## Zr$_4$IrGa [I422, No. 97]
MS-PBEl results
unit cell volume: 239.6 Å³
number of atoms in the cell: 12

## VPt$_2$Pd$_6$ [Fmmm, No. 69]
DFT-PBEsol results
unit cell volume: 518.0 Å³
number of atoms in the cell: 36
volume per atom: 14.39 Å³

## NH4LiPO3F [P21/c]
r²SCAN+rVV10 results
unit cell volume: 380.2 Å³
number of atoms in the cell: 44

## K2CuVSe4 [Fddd]
DFT-PBEsol results
unit cell volume (64 atoms): 1691 Å³
volume per atom: 26.41 Å³